compound	space group	case	theory	remark	result
LaSb2	Cmce	(101) surface	r²SCAN+rVV10	-	E_vac − EF 3.97 eV
ThGeN	P21/m, #11	-	r2SCAN	-	E_f -1.31 eV/atom
ZnEuOSe	P63mc, #186	-	HSE06	-	calculated band-gap energy 1.03 eV
CrBa2Cl6	P21/c, #14	-	r²SCAN+U+rVV10	-	average volume per atom 27.6 A^3/atom
In3Te4	R-3m, #166	[1-100] axis strained by +1.6%, remaining dimensions unchanged	rVV10	-	electronic density of states near the Fermi level (within about 0.2 eV) 0.271 states/eV per atom; strain energy per atom 1.663 meV/atom; uniaxial stress (tension positive) 0.998 GPa
PdLaP	P63/mmc, #194	electrons as charge carriers	r²SCAN with spin–orbit coupling	The undoped crystal's own electrons and holes change the coefficient by 10 μV/K or more up to 10²¹ per cm³ at 300 K, up to 10²¹ at 600 K and up to 10²¹ at 900 K, and the second set's often at heavier doping and lower temperature too. Those values hang on the overlap, and on giving electrons and holes the same relaxation time. r2SCAN can close a real gap. HSE06 gives these bands no gap	thermopower S with 1e+19 carriers/cm³ at 600 K -7 uV/K; thermopower S with 1e+21 carriers/cm³ at 600 K -22 uV/K
GaCo2Gd6	Immm, #71	-	r2SCAN	-	Co–Co nearest-neighbor distance 2.19 Å; shortest Gd–Co bond length 2.79 Å; shortest Gd–Ga bond length 3.05 Å
MoTiHf2N2	Amm2, #38	(010) facet, slab thickness = 14.9 Å	PET-OMAD-S (machine-learned potential)	-	surface energy 2.26 J/m2